Calculations on trigonal Cd₂KLaS₂Te₂(112̄0) surface (P3̄m1) with r²SCAN+rVV10 yield a surface energy of 0.53 J/m2.